r2SCAN + spin-orbit coupling predicts that monoclinic CdCl8Y2 [#12] has a spin-splitting energy ΔE (VB) of 0.00 meV, a coefficient α of the SOC-induced valence-band spin splitting of 0.00 eV Å, a spin-splitting energy ΔE (CB) of 0.00 meV and a spin-splitting coefficient α for conduction electrons of 0.00 eV Å.

r2SCAN + spin-orbit coupling predicts that BaZr2F10 [C2/c] has a spin-splitting energy ΔE (VB) of 0.00 meV, a coefficient α of the SOC-induced valence-band spin splitting of 0.00 eV Å, a spin-splitting energy ΔE (CB) of 0.00 meV and a spin-splitting coefficient α for conduction electrons of 0.00 eV Å.

r2SCAN + spin-orbit coupling gives NaSn2Cl5 [Pnnm] a spin-splitting energy ΔE (VB) of 0.00 meV, a coefficient α of the SOC-induced valence-band spin splitting of 0.00 eV Å, a spin-splitting energy ΔE (CB) of 0.00 meV and a spin-splitting coefficient α for conduction electrons of 0.00 eV Å.

r2SCAN + spin-orbit coupling predicts that trigonal GeO6SbTl [#163] has a spin-splitting energy ΔE (VB) of 0.00 meV, a coefficient α of the SOC-induced valence-band spin splitting of 0.00 eV Å, a spin-splitting energy ΔE (CB) of 0.00 meV and a spin-splitting coefficient α for conduction electrons of 0.00 eV Å.

r2SCAN + spin-orbit coupling gives orthorhombic PSbSe3 [#62] a spin-splitting energy ΔE (VB) of 0.00 meV, a coefficient α of the SOC-induced valence-band spin splitting of 0.00 eV Å, a spin-splitting energy ΔE (CB) of 0.00 meV and a spin-splitting coefficient α for conduction electrons of 0.00 eV Å.

r2SCAN + spin-orbit coupling gives BiInF4 [I41/amd] a spin-splitting energy ΔE (VB) of 0.00 meV, a coefficient α of the SOC-induced valence-band spin splitting of 0.00 eV Å, a spin-splitting energy ΔE (CB) of 0.00 meV and a spin-splitting coefficient α for conduction electrons of 0.00 eV Å.

r2SCAN + spin-orbit coupling gives monoclinic Ca2MgMoO6 [#12] a spin-splitting energy ΔE (VB) of 0.00 meV, a coefficient α of the SOC-induced valence-band spin splitting of 0.00 eV Å, a spin-splitting energy ΔE (CB) of 0.00 meV and a spin-splitting coefficient α for conduction electrons of 0.00 eV Å.

r2SCAN + spin-orbit coupling predicts that orthorhombic FrK3S2 [#26] has a spin-splitting energy ΔE (VB) of 3 meV, a coefficient α of the SOC-induced valence-band spin splitting of 0.08 eV Å and a spin-splitting energy ΔE (CB) of 0.00 meV.

r2SCAN + spin-orbit coupling gives tetragonal BaBeH4 [#137] a spin-splitting energy ΔE (VB) of 0.00 meV, a coefficient α of the SOC-induced valence-band spin splitting of 0.00 eV Å, a spin-splitting energy ΔE (CB) of 0.00 meV and a spin-splitting coefficient α for conduction electrons of 0.00 eV Å.

r2SCAN + spin-orbit coupling gives monoclinic FSSr [#12] a spin-splitting energy ΔE (VB) of 0.00 meV, a coefficient α of the SOC-induced valence-band spin splitting of 0.00 eV Å, a spin-splitting energy ΔE (CB) of 0.00 meV and a spin-splitting coefficient α for conduction electrons of 0.00 eV Å.

r2SCAN + spin-orbit coupling predicts that Ti2Rh2BiSb [Pm] has a spin-splitting energy ΔE (VB) of 0.00 meV and a spin-splitting energy ΔE (CB) of 0.00 meV.

r2SCAN + spin-orbit coupling gives monoclinic As2FSr3 [#15] a spin-splitting energy ΔE (VB) of 0.00 meV, a coefficient α of the SOC-induced valence-band spin splitting of 0.00 eV Å, a spin-splitting energy ΔE (CB) of 0.00 meV and a spin-splitting coefficient α for conduction electrons of 0.00 eV Å.

r2SCAN + spin-orbit coupling gives monoclinic Cu2F8Mg [#14] a spin-splitting energy ΔE (VB) of 0.00 meV, a coefficient α of the SOC-induced valence-band spin splitting of 0.00 eV Å, a spin-splitting energy ΔE (CB) of 0.00 meV and a spin-splitting coefficient α for conduction electrons of 0.00 eV Å.

r2SCAN + spin-orbit coupling gives rhombohedral HgPbS2 [#166] a spin-splitting energy ΔE (VB) of 0.00 meV, a coefficient α of the SOC-induced valence-band spin splitting of 0.00 eV Å, a spin-splitting energy ΔE (CB) of 0.00 meV and a spin-splitting coefficient α for conduction electrons of 0.00 eV Å.

r2SCAN + spin-orbit coupling predicts that cubic In5O12Y3 [#230] has a spin-splitting energy ΔE (VB) of 0.00 meV, a coefficient α of the SOC-induced valence-band spin splitting of 0.00 eV Å, a spin-splitting energy ΔE (CB) of 0.00 meV and a spin-splitting coefficient α for conduction electrons of 0.00 eV Å.

r2SCAN + spin-orbit coupling predicts that cubic BaCdCs2I6 [#225] has a spin-splitting energy ΔE (VB) of 0.00 meV, a coefficient α of the SOC-induced valence-band spin splitting of 0.00 eV Å, a spin-splitting energy ΔE (CB) of 0.00 meV and a spin-splitting coefficient α for conduction electrons of 0.00 eV Å.